Computed values

According to DFT-r2SCAN, orthorhombic La7Ru2Ag2 (Imm2) has an E_form of -0.22 eV atom⁻¹.
According to r²SCAN with HSE06's shift, glassy Se94Sn6 (remark: a learned potential made the glass) has a refractive index n at λ = 1550 nm of 2.643.
According to DFT-r2SCAN, orthorhombic PrMgNi4H4 (Pmn2_1) (remark: metallic, and in good metals electrons carry most of the heat) has a ratio of bulk to shear moduli (K/G) of 2.33, a speed of longitudinal sound waves of 5.28 km/s, a transverse elastic wave velocity v_t of 2.76 km/s, a mean sound velocity v_m of 3.09 km/s, a Debye temperature T_D of 424 K and a minimum lattice contribution to the thermal conductivity of 1.3 W m⁻¹ K⁻¹.
At the r²SCAN with HSE06 band edges level, H at an interstitial site in orthorhombic BaLu2O4 (Pnma) (in the growth that favours it most) shows a defect formation energy at the valence band maximum (q = +1) of -1.54 eV and a defect formation energy at the valence band maximum (q = -1) of 5.68 eV.
According to DFT-r2SCAN, hexagonal SrAl2P2 (P6_3/mmc) (at 600 K) has a κ_lat of 5.4 W m⁻¹ K⁻¹, an isotopically pure lattice thermal conductivity of 5.4 W m⁻¹ K⁻¹, a lattice contribution to the thermal conductivity with 100 nm grains of 3.7 W m⁻¹ K⁻¹, a lattice heat diffusivity of 3.1 mm²/s, a volumetric specific heat at constant volume of 1.76 MJ/(m³ K) and an anharmonic phonon line width in % of frequency (heat-capacity-weighted average) of 1.9.
At the r²SCAN with hybrid band edges level, the a-HfO1.71N0.19/GaN heterojunction (remark: a learned potential made the glass) shows a valence band discontinuity ΔE_v (positive if higher in the semiconductor) of 0.458 eV.
At the r²SCAN+rVV10 level, rhombohedral Pt3TeS8 (R-3m) (remark: has imaginary modes; without LO-TO splitting) shows a highest phonon wavenumber at q = 0 (without LO–TO splitting) of 338 cm^-1.
According to r²SCAN with HSE06 band edges, N substituting for O in tetragonal Ba3In2O6 (I4/mmm) (site 8g at 0 0.5 0.08) has an E_ZPL (hole capture, initial charge -1) of 1.94 eV, a reorganization energy for hole capture by the q = -1 defect of 0.82 eV, a ⟨ħω⟩ (h⁺ capture, initial q = -1) of 42 meV, a Huang–Rhys factor S (lower bound, hole capture, q = -1) of 19.5, a classical barrier for nonradiative hole capture in charge state -1 of 0.38 eV and a photoluminescence peak energy for radiative recombination of a valence-band hole with the defect in charge state -1 of 1.12 eV.
According to DFT-r2SCAN, Ru2HfAl (Fm-3m) has a shortest Ru–Al bond length of 2.70 Å and a shortest Ru–Hf bond length of 2.70 Å.
According to DFT-PBEsol, Tc substituting for Re in monoclinic LiBa2ReN4 (P2_1/m) (1 in 4) (remark: doubtful: two programs disagree under PBEsol) has a substitutional energy of 0.76 eV.
According to r²SCAN+D3(BJ)+SOC, monoclinic C2H6Se6 (P2_1/c) has a mean atomic volume of 18.6 Å³/atom.
According to r²SCAN+rVV10, C16H16CdO10S (C2) has an incompressibility of 19 GPa.
At the DFT-r2SCAN level, orthorhombic ScSi (Pnma) shows a Sc 3d electron count per atom (filled states) of 2.0, a band center ε_3d − E_F of occupied Sc states of -1.86 eV, a Si 3p electron count per atom (filled states) of 3.1 and a band center ε_3p − E_F of occupied Si states of -3.35 eV.
At the PBEsol+D3(BJ)+SOC level, the (100) surface of NaBaAgSnSe4 (I-4) (3.7 Å film) shows a surface electron affinity χ of 3.90 eV.
According to r²SCAN+rVV10, IrO2(101) [P4_2/mnm] on top of GeTe(11-20) [R3m] has a shortest nearest-neighbor distance across the interface of 1.82 Å and an interfacial dipole of 0.90 eV.
According to r²SCAN+rVV10, hexagonal CdTe (P6_422) has a principal EFG component V_zz at the Cd site of 7.88 ×10²¹ V/m², a Cd-site field-gradient asymmetry parameter of 0.38, a principal EFG component V_zz at the Te site of -12.1 ×10²¹ V/m² and a Te-site field-gradient asymmetry parameter of 0.62.
At the DFT-r2SCAN level, orthorhombic La2Pt3Al4Si2 (Cmmm) shows a principal EFG component V_zz at the La site of 7.91 ×10²¹ V/m², a La-site field-gradient asymmetry parameter of 0.31, an absolute value of eQV_zz/h at the lanthanum nucleus of 39.4 MHz, a highest nuclear quadrupole resonance frequency of lanthanum of 8.36 MHz, a principal EFG component V_zz at the Si site of 2.90 ×10²¹ V/m² and a Si-site field-gradient asymmetry parameter of 0.22.
According to DFT-r2SCAN, orthorhombic In2H2I3Br (Fmm2) has an E_form of -0.42 eV atom⁻¹.
According to r²SCAN+rVV10, trigonal EuRe2O8 (P-3m1) has a principal EFG component V_zz at the Eu site of 10.2 ×10²¹ V/m², a Eu-site field-gradient asymmetry parameter of 0.00, an absolute value of eQV_zz/h at the europium nucleus of 222 MHz, a highest nuclear quadrupole resonance frequency of europium of 66.7 MHz, a principal EFG component V_zz at the Re site of 12.7 ×10²¹ V/m² and a Re-site field-gradient asymmetry parameter of 0.00.
At the SevenNet-l3i5 (machine-learned potential) level, trigonal InGaPBi (P3m1) (on the lattice of InGaPSb) shows a lowest zone-center optical phonon frequency (negative if imaginary) of 40.72 cm^-1.
At the r²SCAN+rVV10 level, orthorhombic Cs2Au2SnS4 (Fddd) shows a phonon cutoff frequency of 349 cm^-1, a highest longitudinal-optic mode frequency at the Brillouin zone centre of 349 cm^-1, a ⟨ω_ph⟩ of 152 cm^-1, a Debye temperature from the first moment of the phonon density of states of 291 K, a maximum phonon gap of 129 cm^-1 and a zero-point energy of 28.2 meV per atom.
At the r²SCAN+rVV10 level, glassy Si0.95Al0.05O0.21N1.18 (remark: a learned potential made the glass) shows a high-frequency dielectric constant of 3.82 and an ε_s of 8.09.
According to PBEsol+DMFT, orthorhombic TiMnFePt (Pmmm) has a largest local d moment surviving at long times in the paramagnet of 3.143 Bohr magnetons and a largest instantaneous d-electron local moment of 3.394 Bohr magnetons.
At the MACE-MPA-0 (machine-learned potential) level, tetragonal Mn2NiSn (P4/mmm) shows an E_form of -0.02 eV atom⁻¹.
At the DFT-r2SCAN level, Sc5PdPt4 (P4/mmm) shows a Re ε_r at 633 nm wavelength of -5.7 and an imaginary part of the dielectric function at 633 nm of 6.9.
According to DFT-r2SCAN, orthorhombic Ca6Ni2Sn (Immm) has a density of electronic states at ε_F of 0.46 per eV per atom.
At the r²SCAN+rVV10 level, Rb3La2NpS6 (C2/m) shows an E_form of -2.10 eV atom⁻¹.
At the MS0 level, the (110) surface of tetragonal Ti2WRu (P4/mmm) (8.7 Å film) (remark: doubtful: it includes the strain energy of another functional's geometry) shows a surface energy per unit area of 2.91 J m-2.
At the r²SCAN+rVV10 level, rhombohedral BaSr2Zn2Si2 (R-3m) shows a monolayer thickness t (top to bottom atomic plane) of 9.09 Å, a lattice strain on going from bulk to free-standing monolayer of 0.4 %, a repeat distance per layer in the bulk of 13.03 Å and a shortest interlayer contact distance d_min of 4.54 Å.
According to DFT-r2SCAN, CdRhIO6 (P-31c) has a principal EFG component V_zz at the Cd site of -2.52 ×10²¹ V/m², a Cd-site field-gradient asymmetry parameter of 0.00, a principal EFG component V_zz at the Rh site of -1.00 ×10²¹ V/m², a Rh-site field-gradient asymmetry parameter of 0.00, a principal EFG component V_zz at the I site of 6.98 ×10²¹ V/m² and an I-site field-gradient asymmetry parameter of 0.00.
According to DFT-r2SCAN, TbDyCu2O4 (P-3m1) has an electron DOS mass m_de of 1.8 m_e, a N_c at room temperature of 6.1e+19 cm^-3, an energy distance from the lowest conduction band to the next of 0.52 eV, a hole effective mass m_p* of 3.4 m_e, a m*_DOS,h of 14 m_e and a N_v at room temperature of 1.3e+21 cm^-3.
According to DFT-r2SCAN, tetragonal BaPd2Ga2 (I4/mmm) has a mean atomic volume of 22.1 Å³/atom.